At the DFT-r2SCAN level, Cl6 Sn1 Zr1 (#148) shows a unit cell volume (hexagonal axes, 24 atoms) of 673.1 Å³.
According to r2SCAN+U, CsCuInP6O18 (P-1) has a unit cell volume of 396.6 Å³, a number of formula units Z of 1 and a volume per atom of 14.69 Å³.
According to MACE-MPA-0 (machine-learned potential), Cu1 F8 Mn2 Sr1 (#65) has a unit cell volume of 360.8 Å³, a number of formula units Z of 2 and a volume per atom of 15.03 Å³.
At the DFT-r2SCAN level, Co1 Si1 (#12) shows a unit cell volume (Z = 8) of 184.4 Å³.
According to DFT-PBE, Cr1 Cs1 Te2 (#166) has a unit cell volume (hexagonal axes) of 396.7 Å³, a number of atoms in the cell of 12 and a volume per atom of 33.06 Å³.
According to DFT-HSE06, VAuGa2 (P4/mmm) has a unit cell volume (4 atoms) of 60.77 Å³ and a volume per atom of 15.19 Å³.
At the PET-OMat-S (machine-learned potential) level, O5 Ta2 (#12) shows a unit cell volume of 260.8 Å³ and a number of atoms in the cell of 14.
According to DFT-r2SCAN, Mg1 O2 Zn1 (#156) has a unit cell volume of 47.23 Å³, a number of atoms in the cell of 4 and a volume per atom of 11.81 Å³.
According to DFT-PBE, TaWC2 (P-3m1) has a unit cell volume (Z = 1) of 44.64 Å³.
According to DFT-r2SCAN, B4 Ru1 U1 (#65) has a unit cell volume of 244.8 Å³ and a number of atoms in the cell of 24.
According to DFT-PBEsol, Cd2 Mn1 O3 (#186) (remark: not the ground state) has a unit cell volume of 178.6 Å³ and a number of formula units Z of 2.
According to DFT-r2SCAN, Ag3 F6 Rh1 (#69) has a unit cell volume (Z = 4) of 603.2 Å³.